DFT results

Calculations on Ga4Al3P3As4 (No. 44) with SevenNet-0 (machine-learned potential) yield a unit cell volume of 626.3 Å³, a number of atoms in the cell of 28 and a volume per atom of 22.37 Å³. With DFT-r2SCAN, we obtain for CaNi4Sb2 (No. 140) a unit cell volume of 453.1 Å³ and a number of formula units Z of 4. Calculations on LaYTiO5 (No. 14) with DFT-r2SCAN yield a unit cell volume (32 atoms) of 388.5 Å³. Calculations on CSi3 (No. 8) with SevenNet-l3i5 (machine-learned potential) yield a unit cell volume of 246.1 Å³ and a number of atoms in the cell of 16.